First-principles data

Formula, Symmetry, System, Method, Result
AsBi3Te6(0001), R3m, -, band alignment in G0W0 (on r2SCAN's bands), E_vac − E_VBM at the G0W0 level 5.57 eV; depth of the G0W0 conduction band minimum below the vacuum level at the most stable surface 4.90 eV
HfRhTi, I4mm, -, r2SCAN, imaginary dielectric function ε2 (interband only) at 0.5 eV 84; imaginary dielectric function ε2 (interband only) at 0.75 eV 49; imaginary dielectric function ε2 (interband only) at 1 eV 31; imaginary dielectric function ε2 (interband only) at 1.25 eV 27; imaginary dielectric function ε2 (interband only) at 1.5 eV 28; imaginary dielectric function ε2 (interband only) at 2 eV 30
As2SrZr(0001), R-3m, terminated by a half layer of Sr over As, r2SCAN+rVV10, E_surf 1.40 J m-2
C7H2F4N2O, P2_1/c, -, r2SCAN+rVV10, occupation n_2p per C atom 2.3; barycentre of the filled part of the C 2p band referenced to the valence band edge Ev -6.16 eV; occupation n_1s per H atom 0.4; barycentre of the filled part of the H 1s band referenced to the valence band edge Ev -8.86 eV; occupation n_2p per O atom 4.7; barycentre of the filled part of the O 2p band referenced to the valence band edge Ev -4.00 eV
AsGaMg, C2, -, r2SCAN, E_hull 117 meV atom⁻¹; cohesive energy of the solid 2.90 eV atom⁻¹; density 4.18 g/cm3
KNbS2, P6_3/mmc, -, r2SCAN, theoretical minimum direct band gap 1.39 eV
Ta (110) on an AgInS2 (101) substrate, -, -, r2SCAN+rVV10, shortest nearest-neighbour distance across the interface 2.40 Å; interface dipole 0.0861 eV
Pd2Ag3Au4, C2/m, -, r2SCAN, incompressibility 142 GPa
BaO8Se2Zn, R-3, electrons in the conduction band, r2SCAN with spin–orbit coupling, maximum PF/τ at 300 K 2.9 ×10¹⁰ W/(m K² s); maximum PF/τ at 600 K 7.9 ×10¹⁰ W/(m K² s); maximum PF/τ at 900 K 14 ×10¹⁰ W/(m K² s)
N3S3Sc2Zr4, C2/c, -, r2SCAN, ħω_p 3.38 eV; root mean square (RMS) electron velocity on the Fermi surface 4.12 ×10⁵ m/s; ρ0 × λ 20.1 ×10⁻¹⁶ Ω m²; lowest Drude plasma frequency 2.44 eV; largest intraband plasma frequency 3.90 eV; product of bulk resistivity and mean free path (ρ0λ) along the optimal axis 16.0 ×10⁻¹⁶ Ω m²
CuInMgSe4Zn, I-4, -, r2SCAN+rVV10, density 5.01 g/cm3; ΔE vs. competing phases 20 meV atom⁻¹; cohesive energy of the solid 3.46 eV atom⁻¹
O4Ti2V, Fdd2, -, r2SCAN+U, vibrational free energy at 50 K 68 meV atom⁻¹; vibrational free energy at 100 K 67 meV atom⁻¹; vibrational free energy at 200 K 61 meV atom⁻¹; vibrational free energy at 298 K 47 meV atom⁻¹; vibrational free energy at 600 K -30 meV atom⁻¹; vibrational free energy at 1000 K -188 meV atom⁻¹
Al2SbAs, P-4m2, "Sb on As's site, in the growth that favours it most", r2SCAN+rVV10 with HSE06 band edges, formation energy for EF in the middle of the band gap -0.02 eV
CuF9Hg2Rb3, C2/m, -, r2SCAN+U, occupation n_2p per F atom 5.8; barycentre of the filled part of the F 2p band referenced to the valence band edge Ev -3.06 eV
Hf6MnTe2, P-62m, -, r2SCAN, modulus of the Mn atomic spin moment with SO coupling 2.29 μ_B; net spin magnetisation including spin-orbit coupling 2.04 μB per formula unit
NbS4, C2/c, "P on the S site (P(S)), site 8f at 0.25 0.44 0.56, in the growth that favours it most", r2SCAN+rVV10 with HSE06 band edges, formation energy for EF in the middle of the band gap 1.99 eV